We ran r²SCAN on Ag2RuF6 in #12 and found that its Curie Weiss temperature is -0.44 K.
We ran r2SCAN+U on MnCrGeO6(101) in #102 (O termination above Ge, O, O and Mn, from the bulk band edges) and found that its surface ionization energy is 7.80 eV.
When CaEuP2O7 in #2 is calculated with HSE, the theoretical band gap is 3.24 eV.
We ran r2SCAN+rVV10 with HSE06 band edges on the α-CaF2(110)/orthorhombic LaGaO3(001) heterojunction and found that its valence offset (film less substrate) is -3.32 eV and its conduction offset (film less substrate) is 0.666 eV.
We ran r²SCAN on amorphous Ge–Te–Se (35 at.% Ge, 31 at.% Te and 34 at.% Se) (remark: a learned potential made the glass) and found that its static dielectric constant is 18.088.
When Zr6CoBi2 in #189 is calculated with r²SCAN, the formation energy is -0.40 eV/atom.
We ran r²SCAN on BiRh3S6(0001) in #163 and found that its surface energy is 0.39 J/m2.
We ran r2SCAN+U on Ba4CrNb3O12 in #229 and found that its mean Bader basin volume (Ba) is 21.0 Å³, its mean Bader basin volume (Cr) is 8.1 Å³, its mean Bader basin volume (Nb) is 9.5 Å³ and its mean Bader basin volume (O) is 12.4 Å³.
When the H interstitial in inverse spinel MgGa2O4 in #74 is calculated with the study of a defect in HSE06 (with r2SCAN's lattice and size correction), the defect's donor level by HSE06, below the conduction-band bottom is 0.30 eV, the defect's acceptor level by HSE06, above the valence-band top is 4.25 eV, the defect's deepest level by HSE06, from the nearer band edge is 0.30 eV and the formation energy of interstitial H⁺ at the valence-band top, from H2 gas, by HSE06 is -1.74 eV.
When Ba2AcRhO6 in #12 is calculated with r²SCAN, the formation energy is -2.41 eV/atom.
When Hf2Ta4Rh5Ir2Sb7(010) in #1 is calculated with r²SCAN, the surface energy is 1.63 J/m2.
When ordered Al0.5In0.5GaNAs in #6 (+3% (001) biaxial strain) is calculated with HSE, the volume is 17.9 Å³/atom.
We ran r2SCAN+rVV10 with HSE06 band edges on the monoclinic As2Te3(001)/cubic ZrO2(111) heterojunction and found that its valence offset (film less substrate) is 3.14 eV and its conduction offset (film less substrate) is -1.19 eV.
When La2CdO4 in Pnma is calculated with r2SCAN, harmonic, the lowest optical phonon at Γ (negative if imaginary) by r2SCAN is 41 cm⁻¹, the highest phonon at Γ without the LO shift by r2SCAN is 616 cm⁻¹, the lowest phonon among the waves that double the cell (negative if imaginary) by r2SCAN is 26 cm⁻¹, the most imaginary phonon (negative, or 0 if there is none) by r2SCAN is 0 cm⁻¹, the top of the phonon spectrum by r2SCAN is 633 cm⁻¹ and the mean phonon frequency by r2SCAN is 254 cm⁻¹.
When TiV2(110) in #139 (slab thickness = 4.3 Å) is calculated with GGA-PBEsol, the theoretical band gap is 0.00 eV.
We ran r2SCAN+rVV10 on a WSi2N4/BiTeCl heterobilayer (remark: unreliable, as it has next to no gap) and found that its binding energy is 13.71 meV/Å² and its spacing is 3.232 Å.